Computed values

At the DFT-r2SCAN level, tetragonal MgAg₂SiS₄ (P4̄2m) shows a cell volume V of 172.9 Å³, a number of formula units Z of 1 and a volume per atom of 21.61 Å³. According to SevenNet-l3i5 (machine-learned potential), hexagonal AlP (P6₃/mmc) (remark: doubtful: it relaxed to a cell whose proportions differ from the given one's by over 8%) has a conventional cell volume (4 atoms) of 77.54 Å³. According to DFT-r2SCAN, monoclinic Zr₄MnNiAs₂ (Pm) has a unit cell volume of 145.4 Å³ and a number of atoms in the cell of 8. At the PET-MAD (a learned potential that was trained on r²SCAN), at its own relaxed structure and not DFT's level, corundum-type Rh₂O₃ shows a cell volume (hexagonal axes) of 318.6 Å³ and a number of formula units Z of 6. According to DFT-r2SCAN, tetragonal Tl₂MgSiTe₄ (I4̄2m) has a volume of the unit cell (Z = 2) of 518.9 Å³. According to DFT-r2SCAN, orthorhombic SrMg₂ZnF₈ (Cmmm) has a volume of the unit cell of 311.0 Å³, a number of formula units Z of 2 and a volume per atom of 12.96 Å³. At the PET-OMat-S (machine-learned potential) level, monoclinic MoB (P2₁/m) shows a cell volume V of 41.53 Å³ and a number of atoms in the cell of 4. According to HSE12s, tetragonal Pd₅Cu₄ (I4/mmm) has a unit cell volume of 248.8 Å³ and a number of formula units Z of 2. According to DFT-r2SCAN, SrCO3 (P62) has a unit cell volume of 295.9 Å³ and a number of atoms in the cell of 15. At the MACE-MPA-0 (machine-learned potential) level, Zr4AuAg (P4/mmm) shows a cell volume of 128.2 Å³, a number of formula units Z of 1 and a volume per atom of 21.36 Å³. At the DFT-PBE level, rock-salt TiC shows a volume of the conventional unit cell (8 atoms) of 81.45 Å³. According to DFT-PBEsol, tetragonal LaCuAl₆ (P4/mmm) has a unit cell volume of 151.3 Å³, a number of atoms in the cell of 8 and a volume per atom of 18.91 Å³.